DFT results

Crystal & Symmetry & Theory & Energy spacing of the two uppermost valence bands [eV] \\
\hline
NbBa$_2$N$_3$ & #15 & r2SCAN meta-GGA & 0.01 \\
RaLi$_4$N$_2$ & #141 & r2SCAN meta-GGA & 0.00 \\